Calculated properties

1. TiCu2Al (P4mm): PBEsol volume of the conventional unit cell (Z = 1) 53.58 Å³
2. Ti6In2C (Fm-3m): PBEsol unit cell volume 576.3 Å³, number of atoms in the cell 36
3. TaVO5 (Pm): MACE-MPA-0 (machine-learned potential) unit cell volume (7 atoms) 92.45 Å³
4. GdMg4Pt3 (Immm): r²SCAN unit-cell volume 308.6 Å³, number of formula units Z 2
5. Cd2Ni3Si (R-3m): mBEEF volume of the unit cell (hexagonal axes, Z = 3) 243.1 Å³
6. NiSbSe4 (P2/m): PBEsol unit-cell volume (Z = 1) 124.6 Å³
7. CSi3O8 (C2): PBEsol unit cell volume (Z = 2) 282.0 Å³
8. FeCo2Ni2 (R-3m): r²SCAN unit cell volume (hexagonal axes, Z = 3) 162.6 Å³